CuPd₄ (space group Fmmm, orthorhombic); EAM (force field); unit cell volume (20 atoms) 284.8 Å³
AuNaSe (space group P6₃/mmc, hexagonal); GGA-PBEsol; cell volume V (6 atoms) 135.6 Å³
sphalerite ZnSe; GGA-PBEsol; unit-cell volume (Z = 4) 179.2 Å³; volume per atom 22.40 Å³
NaMgHfH5 (space group P3m1); r²SCAN; conventional cell volume (Z = 1) 84.40 Å³; volume per atom 10.55 Å³
PtPd₂Nb (space group I4/mmm, tetragonal); r²SCAN; volume of the conventional unit cell 123.3 Å³; number of formula units Z 2; volume per atom 15.41 Å³
Sn₃Rb₂Br₈ (space group C2/m, monoclinic); r2SCAN+rVV10; volume of the conventional unit cell (Z = 2) 996.1 Å³; volume per atom 38.31 Å³
InPd₃Mg₂ (space group R3̄m, rhombohedral); r²SCAN; unit cell volume (hexagonal axes) 326.2 Å³; number of formula units Z 3
KRb3F8 (space group Immm); r2SCAN+D3(BJ)-ATM; conventional cell volume 429.2 Å³; number of atoms in the cell 24; volume per atom 17.88 Å³
IrAl2 (space group Immm); r2SCAN-L; volume of the unit cell 84.36 Å³; number of formula units Z 2; volume per atom 14.06 Å³
half-Heusler BiNiSc (space group F4̄3m, cubic); PET-OMAD-S (machine-learned potential); conventional cell volume 234.2 Å³; number of atoms in the cell 12
W₂Te₃Se (space group P3m1, trigonal); rev-vdW-DF2; unit cell volume (6 atoms) 145.9 Å³
NaBiTi2O2F8 (space group C2); r2SCANh; unit cell volume (28 atoms) 397.6 Å³
AuRu₂Ba₂B₂ (space group I4/mmm, tetragonal); GGA-PBEsol; volume of the conventional unit cell 293.3 Å³; number of formula units Z 2
Re₄ZrLa (space group P3̄m1, trigonal); GGA-PBE; cell volume (Z = 2) 225.2 Å³
PbSn (space group Fm3̄m, cubic); GGA-PBEsol; volume of the unit cell 241.0 Å³; number of atoms in the cell 8; volume per atom 30.13 Å³
chalcopyrite GaCuTe₂ (space group I4̄2d, tetragonal); OFR2; unit-cell volume (Z = 4) 426.2 Å³; volume per atom 26.64 Å³
Li9Gd4Nd7Pd4 (space group Cmmm); PBE+U; unit cell volume (Z = 2) 1244 Å³
GaW₁₅ (space group Pm3̄m, cubic); r²SCAN; unit-cell volume 253.1 Å³; number of atoms in the cell 16
AgY (space group Cmcm, orthorhombic); GGA-PBEsol; unit cell volume (8 atoms) 189.7 Å³
Ti₂MgCaP₄ (space group P4/mmm, tetragonal); r²SCAN; volume of the unit cell 143.7 Å³; number of formula units Z 1; volume per atom 17.97 Å³
Ti3ZnC2 (space group P63/mmc); r²SCAN; unit cell volume (Z = 2) 150.7 Å³; volume per atom 12.56 Å³
Ga₂LiNaS₄ (space group I4̄, tetragonal); PET-OMAD-S (machine-learned potential); conventional cell volume (16 atoms) 342.7 Å³
Cd₂NaRbP₂ (space group P4mm, tetragonal); MS1; unit cell volume 158.4 Å³; number of formula units Z 1
V₂Hg₃O₈ (space group P2₁/c, monoclinic); r²SCAN; cell volume V (26 atoms) 449.8 Å³